DFT results

Task: estimate the DFT (r2SCAN) result for Tl2MnTe3O12 (#166).
Answer: mean Bader basin volume (Tl) 29.8 Å³, mean Bader basin volume (Mn) 6.6 Å³, mean Bader basin volume (Te) 8.4 Å³ and mean Bader basin volume (O) 13.3 Å³